Simulation summary

Compound  Space group  Functional  Softest optical mode frequency at q = 0 (negative if unstable) [cm-1]
cubic MgPtTiZn  No. 216  SOGGA11  90.54